HSE06 run on CuAgGa4As2S4 (C222) finished: average nearest-neighbor distance around Ag (CN = 4) = 2.528 angstrom